Computed values

Formula, Space group, System, expt., Theory, Result
Hf2ZnN, R-3m, "+2.4% biaxial strain in the (0001) plane, other dimensions held", -, HSE06, lowest optical phonon frequency at Γ (imaginary shown as negative) 112.3 cm^-1
scheelite LuNbO4, I41/a, -, -, MACE-MPA-0 (machine-learned potential), lowest optical phonon frequency at Γ (imaginary shown as negative) 101.7 cm^-1
Al3GaAs3Sb, Cm, -, -, HSE06, lowest optical phonon frequency at Γ (imaginary shown as negative) 61.56 cm^-1
γ-FeSi2, -, "+1% biaxial strain in the (111) plane, other dimensions held", -, MACE-MPA-0 (machine-learned potential), lowest optical phonon frequency at Γ (imaginary shown as negative) 250.0 cm^-1
Nb5Cr, Cmmm, at 15 GPa, -, PBEsol, lowest optical phonon frequency at Γ (imaginary shown as negative) 130.6 cm^-1
BiCa2SbO6, R-3, on the lattice of Ba2BiSbO6, -, MACE-MPA-0 (machine-learned potential), lowest optical phonon frequency at Γ (imaginary shown as negative) 55.42 cm^-1
Pb5S4Se, C2/m, on the lattice of Ca5S4Se, -, PBEsol, lowest optical phonon frequency at Γ (imaginary shown as negative) 51.97 cm^-1
Ti6N, P-31m, +1.5% biaxial strain in the (0001) plane, -, r²SCAN, lowest optical phonon frequency at Γ (imaginary shown as negative) 173.1 cm^-1
hexagonal CdTe, -, -, "CdTe (F-43m): thermal conductivity 6.2 W/(m K), thermal conductivity 6.28 W/(m K) (lattice part); CdTe (sphalerite, F-43m): thermal conductivity 5.85 W/(m K) (300 K)", PBEsol, "lowest optical phonon frequency at Γ (imaginary shown as negative) 27.02 cm^-1; isotropic average of the lattice thermal conductivity tensor at 300 K 4.891 W m-1 K-1; κL (⊥ c, 300 K) 4.735 W m-1 K-1; κph ∥ c at 300 K 5.202 W m-1 K-1; average lattice thermal conductivity of the isotopically pure crystal at 300 K 4.965 W m-1 K-1"
Ga5In2P7, R3m, -, -, r²SCAN, "lowest optical phonon frequency at Γ (imaginary shown as negative) 39.45 cm^-1; isotropic average of the lattice thermal conductivity tensor at 300 K 36.80 W m-1 K-1; κL (⊥ c, 300 K) 43.19 W m-1 K-1; κph ∥ c at 300 K 24.03 W m-1 K-1; average lattice thermal conductivity of the isotopically pure crystal at 300 K 38.27 W m-1 K-1"
SnAg2MgSe4, I-42m, "+1% biaxial strain in the (100) plane, other dimensions held", -, SevenNet-l3i5+D3(BJ) (machine-learned potential), lowest optical phonon frequency at Γ (imaginary shown as negative) 29.57 cm^-1
CaNbSbO6, Cm, -, -, MACE-MPA-0+D3(BJ) (machine-learned potential), lowest optical phonon frequency at Γ (imaginary shown as negative) 122.9 cm^-1
Pb2GeSi7, Imm2, -, -, r²SCAN, lowest optical phonon frequency at Γ (imaginary shown as negative) 38.22 cm^-1; isotropic average of the lattice thermal conductivity tensor at 300 K 22.34 W m-1 K-1; average lattice thermal conductivity of the isotopically pure crystal at 300 K 23.23 W m-1 K-1
LiNaMoO4, I-4, -, -, r²SCAN, lowest optical phonon frequency at Γ (imaginary shown as negative) 132.4 cm^-1; average ε∞ 2.501; isotropically averaged refractive index n(λ → ∞) 1.582; Δn (ne − no) 0.036
AuLuSi, P63mc, -, -, PBEsol, lowest optical phonon frequency at Γ (imaginary shown as negative) 78.07 cm^-1
SO3, P21/c, +3% shear strain between [001] and [010], -, r²SCAN+D3(BJ), lowest optical phonon frequency at Γ (imaginary shown as negative) 46.73 cm^-1